Calculated properties

Compound; Space group; Method; Unit-cell volume (Z = 1) [Å³]
LaLiCdAs2; P3m1; PBEsol; 116.0